First-principles data

* Li2 Pd2 Sc1 Sn2 Y1 [P-4m2]: r²SCAN Li–Sc nearest-neighbor distance 2.81 Å, Li–Sn nearest-neighbor distance 2.81 Å, Pd–Sn nearest-neighbor distance 2.81 Å, Sc–Pd nearest-neighbor distance 2.81 Å, Y–Pd nearest-neighbor distance 2.92 Å
* ScSnF7 [P21]: r²SCAN Sn–F nearest-neighbor distance 1.95 Å, Sc–F nearest-neighbor distance 2.03 Å
* Ag1 Ca4 Rh2 [I4/mmm]: r²SCAN Ca–Ag nearest-neighbor distance 3.02 Å, Ca–Rh nearest-neighbor distance 3.02 Å
* Ca3Pt4Ge4 [Immm]: r²SCAN shortest Ge–Ge distance 2.42 Å, Pt–Ge nearest-neighbor distance 2.42 Å, Ca–Ge nearest-neighbor distance 3.18 Å, Ca–Pt nearest-neighbor distance 3.22 Å
* bismuth [Cmmm]: r2SCAN+rVV10 shortest Bi–Bi distance 3.11 Å
* lithium bismuthate [Pccn]: r²SCAN Li–O nearest-neighbor distance 1.92 Å, Bi–O nearest-neighbor distance 2.08 Å
* Al3 Pt1 Sc2 [R-3m]: r²SCAN Pt–Al nearest-neighbor distance 2.62 Å, Sc–Al nearest-neighbor distance 3.06 Å
* HgGa4P4Se [R3m]: r²SCAN Ga–P nearest-neighbor distance 2.36 Å, Ga–Se nearest-neighbor distance 2.41 Å, Hg–P nearest-neighbor distance 2.43 Å
* Bi3IrO7 [P-1]: r²SCAN Ir–O nearest-neighbor distance 1.93 Å, Bi–O nearest-neighbor distance 2.11 Å
* Ba2 Pt3 Rh1 Sn4 [P-4m2]: r²SCAN Pt–Sn nearest-neighbor distance 2.68 Å, Rh–Sn nearest-neighbor distance 2.68 Å, Ba–Rh nearest-neighbor distance 3.54 Å
* In1 Sn5 [P-1]: r²SCAN In–Sn nearest-neighbor distance 3.01 Å, shortest Sn–Sn distance 3.01 Å
* U2N2Se [P-3m1]: r²SCAN U–N nearest-neighbor distance 2.28 Å, U–Se nearest-neighbor distance 3.04 Å
* F6 Pb1 Rb2 Zn1 [Fm-3m]: r²SCAN Zn–F nearest-neighbor distance 2.03 Å, Pb–F nearest-neighbor distance 2.40 Å, Rb–F nearest-neighbor distance 3.14 Å
* Hf4CuGaC2 [P-6m2]: r²SCAN Hf–C nearest-neighbor distance 2.25 Å, Hf–Cu nearest-neighbor distance 2.77 Å, Hf–Ga nearest-neighbor distance 2.92 Å
* O6 Pd2 Te1 [P42/mnm]: r²SCAN Te–O nearest-neighbor distance 1.99 Å, Pd–O nearest-neighbor distance 2.03 Å
* In5GaSn4 [P4/mmm]: r²SCAN Ga–Sn nearest-neighbor distance 2.96 Å, shortest In–In distance 3.01 Å, In–Sn nearest-neighbor distance 3.22 Å
* Mn2 Na3 Se6 Ti1 [C2/m]: r²SCAN Ti–Se nearest-neighbor distance 2.56 Å, Mn–Se nearest-neighbor distance 2.61 Å, Na–Se nearest-neighbor distance 2.95 Å
* Au1 Sc1 Si1 [P-62m]: r²SCAN Au–Si nearest-neighbor distance 2.51 Å, Sc–Si nearest-neighbor distance 2.79 Å
* SrAu4Zn2 [I4/mmm]: r²SCAN shortest Zn–Zn distance 2.67 Å, shortest Au–Au distance 2.79 Å, Sr–Au nearest-neighbor distance 3.02 Å
* La2CuIn [P4/mmm]: r²SCAN La–Cu nearest-neighbor distance 3.17 Å, La–In nearest-neighbor distance 3.43 Å
* C1 Ga1 Mo2 [P-6m2]: r²SCAN Mo–C nearest-neighbor distance 2.17 Å, Mo–Ga nearest-neighbor distance 2.75 Å
* As4 Ni1 Pd2 [C2/m]: r²SCAN Ni–As nearest-neighbor distance 2.37 Å, Pd–As nearest-neighbor distance 2.48 Å
* Cd1 Co1 F6 Li1 [C2/c]: r2SCAN+U Co–F nearest-neighbor distance 1.90 Å, Li–F nearest-neighbor distance 1.98 Å, Cd–F nearest-neighbor distance 2.22 Å
* Au2 Ba1 In4 Pd1 [R-3m]: r²SCAN Pd–In nearest-neighbor distance 2.72 Å, Au–In nearest-neighbor distance 2.74 Å, Ba–Au nearest-neighbor distance 3.45 Å